Formula	Symmetry	Method	Elastic stiffness constant C11 [GPa]	Elastic stiffness constant C12 [GPa]	Elastic stiffness constant C13 [GPa]	Elastic stiffness constant C33 [GPa]	Elastic stiffness constant C44 [GPa]	Elastic stiffness constant C14 [GPa]
Fe2Co4AlSi	R-3m	r2SCAN meta-GGA	410	138	110	440	109	-36.6